First-principles data

With r²SCAN+U, we obtain for CoPtSbO6 in P4_2nm, no. 102 an energy above the convex hull of 12 meV per atom, a calculated density of 8.03 g cm⁻³ and a spin-orbit-corrected formation energy per atom of -1.223 eV atom⁻¹.
Calculations on CaAg2S2 in P-3m1, no. 164 with r²SCAN yield an energy above the convex hull of 21 meV per atom, a cohesive energy (E_coh) of 3.78 eV atom⁻¹ and a calculated density of 5.13 g cm⁻³.
With r²SCAN, we obtain for ScRh3B2 in P6/mmm an energy above the convex hull of 23 meV per atom, a cohesive energy (E_coh) of 6.16 eV atom⁻¹ and a calculated density of 8.28 g cm⁻³.
With r²SCAN+U, we obtain for Cu9V4O18Cl2 in P-1, no. 2 an energy above the convex hull of 0.0 meV per atom and a calculated density of 4.25 g cm⁻³.
With r²SCAN+rVV10, we obtain for Rb2TcBr5Cl in I4mm, no. 107 an energy above the convex hull of 3 meV per atom, a cohesive energy (E_coh) of 3.28 eV atom⁻¹ and a calculated density of 4.24 g cm⁻³.
With r²SCAN+rVV10, we obtain for BaYCuTe3 in P2_1/m, no. 11 an energy above the convex hull of 27 meV per atom, a cohesive energy (E_coh) of 4.49 eV atom⁻¹, a calculated density of 5.76 g cm⁻³ and a spin-orbit-corrected formation energy per atom of -1.446 eV atom⁻¹.
With r²SCAN+rVV10, we obtain for C6H11NO2 in P2_1/c, no. 14 an energy above the convex hull of 103 meV per atom, a cohesive energy (E_coh) of 4.48 eV atom⁻¹ and a calculated density of 1.39 g cm⁻³.
Calculations on Gd2MgCrO6 in P-1, no. 2 with r²SCAN+U yield an energy above the convex hull of 32 meV per atom and a calculated density of 7.24 g cm⁻³.
With r²SCAN+rVV10, we obtain for Rb2Ag2HgCl6 in R-3m an energy above the convex hull of 105 meV per atom, a cohesive energy (E_coh) of 2.74 eV atom⁻¹, a calculated density of 4.01 g cm⁻³ and a spin-orbit-corrected formation energy per atom of -1.225 eV atom⁻¹.
With r²SCAN+rVV10, we obtain for CuGaTe4Cl4 in P2_1/c, no. 14 an energy above the convex hull of 0.0 meV per atom, a cohesive energy (E_coh) of 2.98 eV atom⁻¹, a calculated density of 4.49 g cm⁻³ and a spin-orbit-corrected formation energy per atom of -0.732 eV atom⁻¹.
Calculations on MgZnGeO4 in P4_122, no. 91 with r²SCAN yield an energy above the convex hull of 0.0 meV per atom, a cohesive energy (E_coh) of 4.81 eV atom⁻¹ and a calculated density of 5.24 g cm⁻³.
With r²SCAN+U, we obtain for Sr3CoSb2O9 in C2/m an energy above the convex hull of 0.0 meV per atom, a calculated density of 6.13 g cm⁻³ and a spin-orbit-corrected formation energy per atom of -2.376 eV atom⁻¹.